r²SCAN+rVV10 predicts that tetragonal CsRbIn2Cl8 (space group I-4, #82) has an n-type DOS effective mass of 0.63 m0, an effective density of states for electrons at T = 300 K of 1.3e+19 cm^-3, an energy distance from the lowest conduction band to the next of 0.86 eV, an effective mass (holes) of 10 m0, a hole density-of-states effective mass of 13 m0 and a valence band effective density of states N_v at 300 K of 1.1e+21 cm^-3.
r²SCAN+U gives La2MgNiO6 (space group C2/m) an n-type DOS effective mass of 1.3 m0, an effective density of states for electrons at T = 300 K of 3.8e+19 cm^-3, an energy distance from the lowest conduction band to the next of 0.77 eV, an effective mass (holes) of 2.8 m0, a hole density-of-states effective mass of 4.2 m0 and a valence band effective density of states N_v at 300 K of 2.1e+20 cm^-3.
r²SCAN+rVV10 gives rhombohedral Rb3Pm3ThSe8 (space group R-3m, #166) an n-type DOS effective mass of 0.64 m0, an effective density of states for electrons at T = 300 K of 1.3e+19 cm^-3, an energy distance from the lowest conduction band to the next of 0.15 eV, an effective mass (holes) of 0.99 m0, a hole density-of-states effective mass of 2.1 m0 and a valence band effective density of states N_v at 300 K of 7.5e+19 cm^-3.
r²SCAN+U predicts that orthorhombic FrNiAlF6 (space group Imma, #74) has an n-type DOS effective mass of 34 m0, an effective density of states for electrons at T = 300 K of 4.9e+21 cm^-3, an E(next same-spin CB) − E(lowest CB) of 0.13 eV, an effective mass (holes) of 5.3 m0, a hole density-of-states effective mass of 9.2 m0 and a valence band effective density of states N_v at 300 K of 7e+20 cm^-3.
r2SCAN gives trigonal Ra3HgNb2O9 (space group P-3m1, #164) an n-type DOS effective mass of 1.9 m0, an effective density of states for electrons at T = 300 K of 6.5e+19 cm^-3, an energy distance from the lowest conduction band to the next of 0.19 eV, an effective mass (holes) of 0.86 m0, a hole density-of-states effective mass of 5.3 m0 and a valence band effective density of states N_v at 300 K of 3e+20 cm^-3.
r²SCAN+U predicts that Fe2OF3 (space group Amm2) has an n-type DOS effective mass of 11 m0, an effective density of states for electrons at T = 300 K of 9.5e+20 cm^-3, an E(next same-spin CB) − E(lowest CB) of 0.04 eV, an energy offset to the CBM of the other spin channel of 2.31 eV, an effective mass (holes) of 7.7 m0 and a hole density-of-states effective mass of 15 m0.
r2SCAN predicts that orthorhombic Na2Mg3(SO4)3(OH)2·4H2O (space group Cmc21, #36) has an n-type DOS effective mass of 0.55 m0, an effective density of states for electrons at T = 300 K of 1e+19 cm^-3, an energy distance from the lowest conduction band to the next of 1.33 eV, an effective mass (holes) of 15 m0, a hole density-of-states effective mass of 11 m0 and a valence band effective density of states N_v at 300 K of 8.9e+20 cm^-3.
r²SCAN+U+rVV10 gives trigonal Ti(HPO3)2 (space group P-3, #147) an n-type DOS effective mass of 16 m0, an effective density of states for electrons at T = 300 K of 1.6e+21 cm^-3, an energy distance from the lowest conduction band to the next of 0.01 eV, an effective mass (holes) of 5.0 m0, a hole density-of-states effective mass of 15 m0 and a valence band effective density of states N_v at 300 K of 1.4e+21 cm^-3.
r2SCAN gives tetragonal CsCeF6 (space group P42/m, #84) an n-type DOS effective mass of 13 m0, an effective density of states for electrons at T = 300 K of 1.2e+21 cm^-3, an E(next same-spin CB) − E(lowest CB) of 0.00 eV, an energy offset to the CBM of the other spin channel of 2.27 eV, an effective mass (holes) of 6.4 m0 and a hole density-of-states effective mass of 7.4 m0.
r2SCAN predicts that rhombohedral AgRhS2 (space group R3m, #160) has an n-type DOS effective mass of 1.0 m0, an effective density of states for electrons at T = 300 K of 2.6e+19 cm^-3, an energy distance from the lowest conduction band to the next of 1.44 eV, an effective mass (holes) of 1.5 m0, a hole density-of-states effective mass of 7.4 m0 and a valence band effective density of states N_v at 300 K of 5.1e+20 cm^-3.
r²SCAN+rVV10 gives monoclinic K3YU2Te6 (space group C2/m, #12) an n-type DOS effective mass of 0.75 m0, an effective density of states for electrons at T = 300 K of 1.6e+19 cm^-3, an E(next same-spin CB) − E(lowest CB) of 0.23 eV, an energy offset to the CBM of the other spin channel of 0.31 eV, an effective mass (holes) of 6.8 m0 and a hole density-of-states effective mass of 8.8 m0.
r2SCAN predicts that cubic Na6InCl8 (space group Fm-3m, #225) has an n-type DOS effective mass of 1.4 m0, an effective density of states for electrons at T = 300 K of 4.3e+19 cm^-3, an E(next same-spin CB) − E(lowest CB) of 2.63 eV, an effective mass (holes) of 3.1 m0, a hole density-of-states effective mass of 3.4 m0 and a valence band effective density of states N_v at 300 K of 1.6e+20 cm^-3.